DFT results

Zr₂Rh₃Ge in P6₃/mmc, No. 194 by DFT (r2SCAN) => product of resistivity and electron mean free path along the least favourable axis 22.8 ×10⁻¹⁶ Ω m²
ScTi₃Sn₂C₂ in P3m1, No. 156 by DFT (r2SCAN) => product of resistivity and electron mean free path along the least favourable axis 34.0 ×10⁻¹⁶ Ω m²
VAl2 in I41/amd by DFT (r2SCAN) => product of resistivity and electron mean free path along the least favourable axis 57.3 ×10⁻¹⁶ Ω m²
Hf₆PdSb₂ in P6̄2m, No. 189 by DFT (r2SCAN) => product of resistivity and electron mean free path along the least favourable axis 90.1 ×10⁻¹⁶ Ω m²
FeNi2 in C2/m by DFT (r2SCAN) => product of resistivity and electron mean free path along the least favourable axis 10.8 ×10⁻¹⁶ Ω m², transport spin polarisation 83 %
BaPd4Ge in C2/m by DFT (r2SCAN) => product of resistivity and electron mean free path along the least favourable axis 28.5 ×10⁻¹⁶ Ω m²
W2CuAl5 in P4/mmm by DFT (r2SCAN) => product of resistivity and electron mean free path along the least favourable axis 81.2 ×10⁻¹⁶ Ω m²
Na₃Ag₂IrO₆ in C2/m, No. 12 by DFT (r2SCAN) => product of resistivity and electron mean free path along the least favourable axis 415 ×10⁻¹⁶ Ω m²
Ca₂ScRh₅B₂ in P4/mbm, No. 127 by DFT (r2SCAN) => product of resistivity and electron mean free path along the least favourable axis 18.4 ×10⁻¹⁶ Ω m²
ordered LaGa₀.₅Al₃.₅ in P4mm, No. 99 by DFT (r2SCAN) => product of resistivity and electron mean free path along the least favourable axis 16.4 ×10⁻¹⁶ Ω m²
Th₂Co in C2/m, No. 12 by DFT (r2SCAN) => product of resistivity and electron mean free path along the least favourable axis 22.5 ×10⁻¹⁶ Ω m²
ScPdP in P2₁/m, No. 11 by DFT (r2SCAN) => product of resistivity and electron mean free path along the least favourable axis 182 ×10⁻¹⁶ Ω m²
Co₃IrPt₄ in Pmma, No. 51 by DFT (r2SCAN) => product of resistivity and electron mean free path along the least favourable axis 21.2 ×10⁻¹⁶ Ω m², transport spin polarisation 15 %
Sc₄AuInC₂ in P6̄m2, No. 187 by DFT (r2SCAN) => product of resistivity and electron mean free path along the least favourable axis 207 ×10⁻¹⁶ Ω m², transport spin polarisation -8 %
Sc₅Co₂Ni in I4/mcm, No. 140 by DFT (r2SCAN) => product of resistivity and electron mean free path along the least favourable axis 31.5 ×10⁻¹⁶ Ω m², transport spin polarisation 2 %
Ca₃Ag₉Al₂ in Immm, No. 71 by DFT (r2SCAN) => product of resistivity and electron mean free path along the least favourable axis 23.8 ×10⁻¹⁶ Ω m²
Y2Ni4In3 in Cmce by DFT (r2SCAN) => product of resistivity and electron mean free path along the least favourable axis 21.0 ×10⁻¹⁶ Ω m²
TaCo₂Ru in P4/mmm, No. 123 by DFT (r2SCAN) => product of resistivity and electron mean free path along the least favourable axis 13.2 ×10⁻¹⁶ Ω m²
YTi4Rh5 in P4/mmm by DFT (r2SCAN) => product of resistivity and electron mean free path along the least favourable axis 71.1 ×10⁻¹⁶ Ω m²
La₄ScMg₃ in P4/mmm, No. 123 by DFT (r2SCAN) => product of resistivity and electron mean free path along the least favourable axis 45.6 ×10⁻¹⁶ Ω m²
Ni₃Al₂ in P4/mmm, No. 123 by DFT (r2SCAN) => product of resistivity and electron mean free path along the least favourable axis 18.3 ×10⁻¹⁶ Ω m², transport spin polarisation 24 %
CrB-type ScGa by DFT (r2SCAN) => product of resistivity and electron mean free path along the least favourable axis 22.6 ×10⁻¹⁶ Ω m², transport spin polarisation 30 %
TiNi6Zn in P4/mmm by DFT (r2SCAN) => product of resistivity and electron mean free path along the least favourable axis 13.6 ×10⁻¹⁶ Ω m², transport spin polarisation -4 %
Ti6VIn in R-3m by DFT (r2SCAN) => product of resistivity and electron mean free path along the least favourable axis 25.5 ×10⁻¹⁶ Ω m², transport spin polarisation -25 %